Calculated properties

hafnium tin oxide (HfSnO₄) (space group Cmmm), free carriers (electrons) | HSE06 + SOC | highest power factor over relaxation time (300 K): 2.5 ×10¹⁰ W/(m K² s) | highest power factor over relaxation time (600 K): 6.9 ×10¹⁰ W/(m K² s) | highest power factor over relaxation time (900 K): 12 ×10¹⁰ W/(m K² s)
Bi₁₄O₁₆(SeO₄)₅ (space group C2), free carriers (electrons) | r2SCAN + SOC | highest power factor over relaxation time (300 K): 3.7 ×10¹⁰ W/(m K² s) | highest power factor over relaxation time (600 K): 6.6 ×10¹⁰ W/(m K² s) | highest power factor over relaxation time (900 K): 8.7 ×10¹⁰ W/(m K² s)
mercury zinc selenide (HgZn₂Se₃) (space group Cc), free holes | r2SCAN + SOC (remark: The undoped crystal's own electrons and holes change the coefficient by 10 μV/K or more up to 10¹⁸ per cm³ at 900 K, and the second set's often at heavier doping and lower temperature too. Those values hang on the gap, and on giving electrons and holes the same relaxation time. r2SCAN usually makes a gap too narrow. HSE06 gives these bands a gap of 1.32 eV) | highest power factor over relaxation time (with a coefficient of at least 100 microvolt per K, 300 K): 6.5 ×10¹⁰ W/(m K² s) | highest power factor over relaxation time (with a coefficient of at least 100 microvolt per K, 600 K): 25 ×10¹⁰ W/(m K² s)
tetragonal BiOI (space group P4/nmm), free holes | r2SCAN + SOC | highest power factor over relaxation time (300 K): 35 ×10¹⁰ W/(m K² s) | highest power factor over relaxation time (600 K): 67 ×10¹⁰ W/(m K² s) | highest power factor over relaxation time (900 K): 82 ×10¹⁰ W/(m K² s)
post-aragonite SrCO₃ (space group Pmmn), free carriers (electrons) | r2SCAN + SOC | highest power factor over relaxation time (300 K): 37 ×10¹⁰ W/(m K² s) | highest power factor over relaxation time (600 K): 60 ×10¹⁰ W/(m K² s) | highest power factor over relaxation time (900 K): 70 ×10¹⁰ W/(m K² s)
barium titanium oxide (BaTi₂O₅) (space group C2), free carriers (electrons) | HSE06 + SOC | highest power factor over relaxation time (300 K): 4.9 ×10¹⁰ W/(m K² s) | highest power factor over relaxation time (600 K): 12 ×10¹⁰ W/(m K² s) | highest power factor over relaxation time (900 K): 19 ×10¹⁰ W/(m K² s)
silver indium telluride (AgInTe₂) (space group Pna2₁), free carriers (electrons) | r2SCAN + SOC (remark: The undoped crystal's own electrons and holes change the coefficient by 10 μV/K or more up to 10¹⁸ per cm³ at 900 K, and the second set's often at heavier doping and lower temperature too. Those values hang on the gap, and on giving electrons and holes the same relaxation time. r2SCAN usually makes a gap too narrow. HSE06 gives these bands a gap of 0.85 eV) | highest power factor over relaxation time (300 K): 0.95 ×10¹⁰ W/(m K² s) | highest power factor over relaxation time (600 K): 2.6 ×10¹⁰ W/(m K² s) | highest power factor over relaxation time (900 K): 6.4 ×10¹⁰ W/(m K² s)
Ge₃AsP₂ (space group C2/m), free carriers (electrons) | r2SCAN + SOC (remark: The undoped crystal's own electrons and holes change the coefficient by 10 μV/K or more up to 10¹⁹ per cm³ at 900 K, and the second set's often at heavier doping and lower temperature too. Those values hang on the gap, and on giving electrons and holes the same relaxation time. r2SCAN usually makes a gap too narrow. HSE06 gives these bands a gap of 1.07 eV) | highest power factor over relaxation time (with a coefficient of at least 100 microvolt per K, 300 K): 22 ×10¹⁰ W/(m K² s)
α-Na₂S₂ (space group P-62m), free carriers (electrons) | r2SCAN + SOC (remark: The undoped crystal's own electrons and holes change the coefficient by 10 μV/K or more up to 10¹⁸ per cm³ at 900 K, and the second set's often at heavier doping and lower temperature too. Those values hang on the gap, and on giving electrons and holes the same relaxation time. r2SCAN usually makes a gap too narrow. HSE06 gives these bands a gap of 1.89 eV) | highest power factor over relaxation time (with a coefficient of at least 100 microvolt per K, 300 K): 22 ×10¹⁰ W/(m K² s)
calcium magnesium nitride (CaMg₂N₂) (space group P-3m1), free holes | HSE06 + SOC | highest power factor over relaxation time (300 K): 19 ×10¹⁰ W/(m K² s) | highest power factor over relaxation time (600 K): 51 ×10¹⁰ W/(m K² s) | highest power factor over relaxation time (900 K): 82 ×10¹⁰ W/(m K² s)
BaGaSbO₅ (space group C2/c), free carriers (electrons) | r2SCAN + SOC | highest power factor over relaxation time (300 K): 2.4 ×10¹⁰ W/(m K² s) | highest power factor over relaxation time (600 K): 6.6 ×10¹⁰ W/(m K² s) | highest power factor over relaxation time (900 K): 12 ×10¹⁰ W/(m K² s)
calcium bismuth vanadium oxide (CaBi₆V₄O₂₀) (space group P-1), free carriers (electrons) | HSE06 + SOC (remark: The electrons are so heavy that they may hop rather than move in bands, which the calculation assumes) | highest power factor over relaxation time (300 K): 5.5 ×10¹⁰ W/(m K² s) | highest power factor over relaxation time (600 K): 5.1 ×10¹⁰ W/(m K² s) | highest power factor over relaxation time (900 K): 5.5 ×10¹⁰ W/(m K² s)